Calculated properties

Formula, Symmetry, Case, Functional, Remark, Result
LiBaAs, P-6m2, -, r2SCAN+rVV10, -, "bulk/shear modulus ratio 1.48; longitudinal sound velocity 4.01 km/s; vt 2.39 km/s; Debye sound velocity vD 2.64 km/s; TD 263 K; κL,min 0.55 W/m-K"
CsCuO, Cmcm, -, r2SCAN + SOC, "The undoped crystal's own electrons and holes change the coefficient by 10 μV/K or more up to 10¹⁸ per cm³ at 900 K, and the second set's often at heavier doping and lower temperature too. Those values hang on the gap, and on giving electrons and holes the same relaxation time. r2SCAN usually makes a gap too narrow. HSE06 gives these bands a gap of 2.20 eV", intrinsic Seebeck coefficient at 600 K with DOS scattering -534 uV/K; intrinsic Seebeck coefficient at 900 K with DOS scattering -337 uV/K
LiLaSe2, R-3m, -, HSEsol, -, average volume per atom 25.1 A^3/atom
Sr2AgO3, Immm, -, r2SCAN, -, "Drude plasma energy ħΩ_p 2.72 eV; vF,rms 6.57 ×10⁵ m/s; ρλ 43.6 ×10⁻¹⁶ Ω m²; min. plasma freq. 0.15 eV; largest principal plasma frequency 4.69 eV; resistivity–mean free path product along the best axis 14.6 ×10⁻¹⁶ Ω m²"
Sr6HfO8, Fm-3m, electrons, HSE06 + SOC, -, maximum PF/τ at 300 K 7.6 ×10¹⁰ W/(m K² s); maximum PF/τ at 600 K 26 ×10¹⁰ W/(m K² s); maximum PF/τ at 900 K 49 ×10¹⁰ W/(m K² s)
Ti2N2O, Cmc21, -, OFR2, -, E_f -1.99 eV per atom
Nb5Mn4Fe, P4/mmm, -, r2SCAN, -, average volume per atom 14.3 A^3/atom
monolayer SnS2 on Cu(111), -, -, r2SCAN+rVV10, the sheet didn't stay whole, ideal work of separation (unrelaxed) 1.76 J m-2; equilibrium interlayer distance deq 1.96 Å; contact work function 4.94 eV; vacuum level shift on adding the 2D layer 0.169 eV